Formula & Symmetry & System & Functional & Remark & Result \\
\hline
Cs4Pa3NpS12 & Im-3m & - & r²SCAN+rVV10 & - & distance to the next valence band of its spin 0.00 eV \\
barium iron nitride (Ba3FeN3) & P63/m & - & r²SCAN & - & nearest neighbours (Fe–N) 1.72 Å; nearest neighbours (Ba–N) 2.83 Å \\
titanium niobium carbide (Ti5NbC5) & Cm & - & r²SCAN+rVV10 & - & energy of formation -0.98 eV/atom \\
BaSrCaB2O6 & Cm & - & r²SCAN & - & mean electronic relative permittivity 3.127; long-wavelength refractive index (mean over directions) 1.768 \\
cesium gold fluoride (CsAuF3) & C2/m & - & r²SCAN shifted to the HSE06 gap & - & refractive index at 589 nm (perpendicular to the bc plane) 1.65; refractive index at 589 nm (along b) 3.11; refractive index at 589 nm (along c) 4.08 \\
sodium gold antimonide (Na2AuSb) & Cmcm & missing Au atom (v(Au)) & r²SCAN+rVV10 with HSE06 band edges & - & transition level above valence band (0/-1) 0.17 eV; transition level below conduction band (0/-1) 0.50 eV \\
magnesium mercury selenide (MgHgSe2) & P3m1 & at 300 K & r²SCAN+rVV10 & - & frequency below which heat is carried in 100 nm grains (50%) 67 cm-1; frequency below which heat is carried in 100 nm grains (90%) 97 cm-1 \\
Ca2RhZn3 intermetallic & R-3m & neutral missing Rh atom (v(Rh)), 24-atom cell & PBEsol+DMFT & - & largest lasting moment of a d shell in the paramagnet 0.030 μB; largest instantaneous moment of a d shell 0.968 μB \\
Li4NCl & R-3m & +1.5% biaxial strain in the (10-10) plane & PBE0@PBE & - & computed band gap 3.55 eV \\
monoclinic ScAl3N4(010) [wurtzite (11-20)] on top of hexagonal InGaO3(0001) & - & - & r²SCAN+rVV10 with HSE06 band edges & - & valence offset (film less substrate) 1.79 eV; conduction offset (film less substrate) 3.53 eV \\
TaNb2W3 intermetallic & P4/mmm & (110) face, 9.1 Å film & HSE06 & - & density of states within about 0.2 eV of the Fermi level 0.649 states/eV per atom \\
Sn4PbSi3 & Amm2 & - & MACE-MPA-0 (machine-learned potential) & - & volume 29.8 Å³/atom \\
C16H17NO3S2 & P-1 & - & r²SCAN+rVV10 shifted to the HSE06 gap & - & refractive index at long wavelengths 1.85; electronic permittivity 3.41; refractive index at 589 nm 1.92; birefringence at long wavelengths 0.348; birefringence at 589 nm 0.439; Abbe number 12 \\
strontium indium ruthenium oxide (Sr6InRu2O12) & C2/m & - & r²SCAN & - & energy of formation -2.42 eV/atom \\
GaAsS3Se & P1 & - & M06-SX & - & computed band gap 2.84 eV \\
FeRhO4 & P21/c & - & r²SCAN+U & - & field gradient Vzz (Fe) 2.95 ×10²¹ V/m²; field gradient's asymmetry (Fe) 0.51; field gradient Vzz (Rh) -6.17 ×10²¹ V/m²; field gradient's asymmetry (Rh) 0.49 \\
BeHgSiSe4 & I-4 & on the lattice of BeHgGeSe4 & r²SCAN+D3(BJ) & - & computed smallest direct gap 1.653 eV \\
calcium nickel oxide (CaNi7O12) & Im-3 & - & r²SCAN+U & - & unscreened plasma energy of free electrons 2.79 eV; sunlight absorbed by an opaque piece 61 %; daylight through a 10 nm film 55 %; mean interband ε2 from 800 to 2500 nm 13 \\
manganese indium zirconium sulfide (MnInZrS3) & Cmcm & - & r²SCAN & - & mean Bader charge (Mn) 1.01 e; mean Bader charge (In) 0.72 e; mean Bader charge (Zr) 1.98 e; mean Bader charge (S) -1.24 e \\
Sc2As2STe5 & R3m & - & rVV10 & doubtful & mean electron mass 0.26 m_e \\
Rh4Ir & I4/m & - & r²SCAN & - & colour CIELAB (L*) 92; colour CIELAB (a*) -1; colour CIELAB (b*) 3; colour CIELAB (C*) 3 \\
(NH4)2VO(P2O7) & P4bm & - & r²SCAN+U+rVV10 & - & gap slope with pressure 8.9 meV/GPa; computed gap slope with log volume -0.39 eV; computed least direct gap slope with log volume -0.39 eV; log moment slope with log volume 0.07; hydrostatic bulk modulus 43.4 GPa \\
strontium silver zinc fluoride (Sr2AgZnF8) & P-1 & - & r²SCAN & - & mean Bader charge (Ag) 1.25 e; mean Bader charge (Sr) 1.73 e; mean Bader charge (Zn) 1.50 e; mean Bader charge (F) -0.78 e \\
InGaSeS & P-3m1 & - & r²SCAN+rVV10 & - & electron mass (in the ab plane) 0.16 m_e; electron mass (along c) 0.17 m_e \\